First-principles data

tetragonal Fe2PtNi [I4/mmm, #139] was studied in r²SCAN, where its total magnetic moment per formula unit equals 7.15 μB.